{"formula": "CuCrTi2S6", "sg": "Cm", "xc": "r²SCAN", "total magnetic moment per formula unit [μB]": 0.00}
{"formula": "LiHfON", "sg": "I4₁md", "xc": "r²SCAN", "total magnetic moment per formula unit [μB]": 0.00}
{"formula": "Nb₃BN", "sg": "Cmcm", "xc": "GGA-PBEsol", "total magnetic moment per formula unit [μB]": 0.00}
{"formula": "VWO₄", "sg": "I4₁md", "xc": "r2SCAN+rVV10", "total magnetic moment per formula unit [μB]": 3.0}
{"formula": "CrCo₂In", "sg": "I4/mmm", "xc": "vdW-DF-cx", "remark": "another spin order may be lower", "total magnetic moment per formula unit [μB]": 3.13}
{"formula": "Au2Si3Bi", "sg": "P1", "xc": "r²SCAN", "total magnetic moment per formula unit [μB]": 0.00}
{"formula": "Mg₃Zr₂Cl₂F₁₂", "sg": "C2/m", "xc": "r²SCAN", "total magnetic moment per formula unit [μB]": 0.00}
{"formula": "MnAuO₂", "sg": "C2/m", "xc": "GGA-PBEsol", "total magnetic moment per formula unit [μB]": 0.00}
{"formula": "Sb₄O₄BrF₃", "sg": "P2₁/m", "xc": "r2SCAN+rVV10", "total magnetic moment per formula unit [μB]": 0.00}
{"formula": "Zn5O4", "sg": "I-4", "xc": "r2SCAN+rVV10", "total magnetic moment per formula unit [μB]": 0.00}
{"formula": "Mg₅TiSn₂", "sg": "C222", "xc": "HSE", "remark": "another spin order may be lower", "total magnetic moment per formula unit [μB]": 1.56}
{"formula": "AgScSeS", "sg": "R3m", "xc": "r2SCAN+rVV10", "total magnetic moment per formula unit [μB]": 0.00}
{"formula": "SrCuGe₃", "sg": "I4mm", "xc": "r2SCAN+rVV10", "total magnetic moment per formula unit [μB]": 0.00}
{"formula": "cubic pyrochlore AgSbO₃", "xc": "GGA-PBE", "total magnetic moment per formula unit [μB]": 0.00}
{"formula": "ZnTeO₄", "sg": "P2/c", "xc": "r2SCAN+rVV10", "total magnetic moment per formula unit [μB]": 0.00}
{"formula": "SnW₂Se₆", "sg": "Pc", "xc": "r2SCAN+rVV10", "total magnetic moment per formula unit [μB]": 0.00}
{"formula": "Ca₄Tc₅O₂₀", "sg": "I4₁/a", "xc": "r²SCAN", "remark": "the magnetic order is undecided", "total magnetic moment per formula unit [μB]": 1.00}
{"formula": "trigonal Bi₂Ge₂Te₅", "xc": "vdW-DF-cx", "total magnetic moment per formula unit [μB]": 0.00}
{"formula": "SrAuSi3", "sg": "I4mm", "xc": "r²SCAN", "total magnetic moment per formula unit [μB]": 0.00}
{"formula": "zinkosite (ZnSO₄)", "xc": "HSEsol", "total magnetic moment per formula unit [μB]": 0.00}
{"formula": "Bi3InO6", "sg": "R-3", "xc": "r2SCAN+rVV10", "total magnetic moment per formula unit [μB]": 0.00}
{"formula": "demicheleite-(Cl) (BiSCl)", "xc": "r2SCAN+D3", "total magnetic moment per formula unit [μB]": 0.00}
{"formula": "Nb₄MoSn₂Si", "sg": "I4/mcm", "xc": "r²SCAN", "total magnetic moment per formula unit [μB]": 0.00}
{"formula": "YV2CoH6", "sg": "Amm2", "xc": "PBEsol+U", "remark": "another spin order may be lower", "total magnetic moment per formula unit [μB]": 0.92}